Simulation summary

MgCdSn2As4 in I-4 / r2SCAN+rVV10 / vibrational free energy at 50 K 28 meV/atom / vibrational free energy at 100 K 23 meV/atom / vibrational free energy at 200 K 1 meV/atom / vibrational free energy at 298 K -32 meV/atom / vibrational free energy at 600 K -177 meV/atom / vibrational free energy at 1000 K -429 meV/atom
Mo2Ag2NiAl3 in P4mm / DFT (PBEsol) / DOS within ~0.2 eV of E_F 0.744 states/eV per atom / spin polarization ratio near the Fermi energy -15.35 % / G_VRH 62.51 GPa / VRH Young's modulus 165.9 GPa / elastic constant C11 213.2 GPa / elastic constant C12 168.3 GPa
Ti4RuPd in P4/mmm / r2SCAN meta-GGA / E_f -0.52 eV/atom
ReWCr10 in C2/m / optB88-vdW (remark: doubtful: the run may have ended in a false, metastable or unconverged electronic or spin state) / magnetic moment per atom 0.00 μ_B/atom
PtAu2Zn6 in Fmmm / r2SCAN meta-GGA / interband contribution to ε_2 at 0.5 eV 104 / interband contribution to ε_2 at 0.75 eV 58 / interband contribution to ε_2 at 1 eV 29 / interband contribution to ε_2 at 1.25 eV 24 / interband contribution to ε_2 at 1.5 eV 22 / interband contribution to ε_2 at 2 eV 14
Ti5Mo6Cu in Immm / r2SCAN+rVV10 / E_f 0.07 eV/atom
Li6Mn5O10 in Cm / r2SCAN+U shifted to the HSE06 gap / calculated E_onset − E_g 0.12 eV / lowest photon energy with direct absorption coefficient α_dir ≥ 10 μm⁻¹ 2.31 eV / optical absorption coefficient for vertical transitions at a wavelength of 589 nm 0.00 per μm / ideal solar cell efficiency η (thickness L = 0.5 μm, direct absorption) 12.6 %
LaP2O4I in P4/mmm / HSE06 hybrid DFT / wavenumber of the lowest-lying optical phonon at the Brillouin zone centre (negative if imaginary) -538.8 cm⁻¹